| Crystal | Space group | Functional | Effective longitudinal optical phonon frequency [meV] |
|---|---|---|---|
| CaSn3S4 | Pm | r2SCAN+rVV10 and r2SCAN | 28 |